At the r2SCAN meta-GGA level, Ba$_2$Ni$_3$P$_3$H (P4/mmm) shows a crystal density of 5.46 g cm⁻³, an energy relative to the most stable decomposition products of 32 meV atom⁻¹, a cohesive energy of the solid of 4.22 eV atom⁻¹ and a DOS at E$_F$ of 0.56 per eV per atom.
At the r2SCAN meta-GGA level, YScS$_3$ (Fddd) shows a crystal density of 3.20 g cm⁻³, an energy relative to the most stable decomposition products of 7 meV atom⁻¹ and a cohesive energy of the solid of 5.70 eV atom⁻¹. In the lab, YScS3 (orthorhombic, Pna21) shows a density of 3.63 g/cm³ (single crystal, X-ray density).
At the r2SCAN meta-GGA level, Mn$_2$Pt (I4/mmm) shows a crystal density of 11.31 g cm⁻³, a cohesive energy of the solid of 4.58 eV atom⁻¹ and a DOS at E$_F$ of 0.624 per eV per atom.
At the r2SCAN meta-GGA level, Cs2TlF5 (Cmcm) shows a crystal density of 4.75 g cm⁻³ and a cohesive energy of the solid of 3.53 eV atom⁻¹.
According to r2SCAN meta-GGA, NdOs$_2$Si$_2$ (I4/mmm) has a crystal density of 11.10 g cm⁻³, an energy relative to the most stable decomposition products of -102 meV atom⁻¹ and a DOS at E$_F$ of 0.47 per eV per atom.
According to r2SCAN meta-GGA, TiCrP (P$\bar{6}$2m) has a crystal density of 5.72 g cm⁻³, an energy relative to the most stable decomposition products of -62 meV atom⁻¹, a cohesive energy of the solid of 4.79 eV atom⁻¹ and a DOS at E$_F$ of 0.40 per eV per atom.
According to r2SCAN meta-GGA, CoSbSe (P2$_1$3) (ISPIN = 1) has a crystal density of 7.96 g cm⁻³ and a cohesive energy of the solid of 3.54 eV atom⁻¹. When CoSbSe (marcasite type, Pnnm) is measured, the density is 7.68 g/cm³ (298 K, X-ray density).
At the r2SCAN+U level, rutile molybdenum dioxide shows a crystal density of 6.13 g cm⁻³ and a DOS at E$_F$ of 0.096 per eV per atom. Measurements on MoO2 (monoclinic, P21/c) find a density of 6.34 g/cm³.
At the DFT (PBE) level, Ca$_4$La$_3$As$_3$ (P6$_3$mc) shows a crystal density of 4.27 g cm⁻³, a cohesive energy of the solid of 3.77 eV atom⁻¹ and a DOS at E$_F$ of 0.61 per eV per atom.
At the r2SCAN+rVV10 level, Ge$_2$ClF$_3$ (C222$_1$) shows a crystal density of 3.50 g cm⁻³, an energy relative to the most stable decomposition products of 53 meV atom⁻¹ and a cohesive energy of the solid of 3.87 eV atom⁻¹.
At the r2SCAN meta-GGA level, Gd$_2$Ni$_2$Pb (Cmmm) shows a crystal density of 10.01 g cm⁻³, an energy relative to the most stable decomposition products of 28 meV atom⁻¹, a cohesive energy of the solid of 4.51 eV atom⁻¹ and a DOS at E$_F$ of 0.67 per eV per atom.
At the r2SCAN+D3 level, Mg(ClO$_4$)$_2$·6H$_2$O (Pmn2$_1$) shows a crystal density of 2.06 g cm⁻³ and an energy relative to the most stable decomposition products of 25 meV atom⁻¹. When Mg(ClO4)2·6H2O (Pmn21) is measured, the density is 1.98 g/cm³.
According to r2SCAN meta-GGA, ZnIn2SnN4 (I-42m) has a crystal density of 6.71 g cm⁻³, an energy relative to the most stable decomposition products of 20 meV atom⁻¹ and a cohesive energy of the solid of 3.66 eV atom⁻¹.
According to vdW-DF-cx, Tl2PbSb2O5 (Imm2) has a crystal density of 7.98 g cm⁻³ and an energy relative to the most stable decomposition products of 81 meV atom⁻¹.
At the r2SCAN+rVV10 level, Rb$_2$NdScSe$_4$ (R$\bar{3}$m) shows a crystal density of 4.71 g cm⁻³ and an energy relative to the most stable decomposition products of 26 meV atom⁻¹.
According to r2SCAN meta-GGA, SrAg2P2 (I4/mmm) has a crystal density of 6.02 g cm⁻³, an energy relative to the most stable decomposition products of 70 meV atom⁻¹ and a DOS at E$_F$ of 0.31 per eV per atom.